First-principles data

Within hybrid DFT (HSE06), Si at the Al position (Si_Al) in ordered AgGa0.5Al0.5S2 (space group I-4, no. 82) is found to have a transition level above valence band (+1/0) of 2.66 eV and a transition level below conduction band (+1/0) of 0.04 eV.

CuVF6 (space group P-1) was studied in DFT (r2SCAN), where its largest atomic moment equals 0.75 μB, its magnetisation equals 0.00 T and its lead of parallel spins over the best other order equals -38 meV per magnetic atom.

Within DFT (r2SCAN), In4Bi2O9 (100) (space group Pbam, no. 55) is found to have a surface energy of 0.66 J/m².

Within r2SCAN+rVV10 shifted to the HSE06 gap, ZrK2CsCl8 (space group P2/m, no. 10) is found to have an onset of direct absorption at 10 per μm of 1.62 eV and an efficiency of an ideal solar cell 0.5 μm thick by direct absorption of 28.7 %.

Au2CoSc8 (space group C2/m, no. 12) was studied in DFT (r2SCAN), where its elastic constant (C44) equals 51.5 GPa, its elastic constant (C55) equals 25.2 GPa, its elastic constant (C66) equals 49.6 GPa, its elastic constant (C15) equals -3.3 GPa, its elastic constant (C25) equals 3.1 GPa and its elastic constant (C35) equals -1.3 GPa.

Within DFT (r2SCAN), RbCO (space group I4/mmm, no. 139) is found to have a hole mass (in the ab plane) of 2.9 m_e and a hole mass (along c) of 4.8 m_e.

Within DFT (r2SCAN), Ni4Cu5 (space group I4/mmm) is found to have an interband ε2 (3 eV) of 11 and an interband ε2 (5 eV) of 4.7.

Within BEEF-vdW, ScAuO2 (space group R-3m) is found to have a lowest optical phonon at the zone centre (negative if imaginary) of 105.8 cm⁻¹.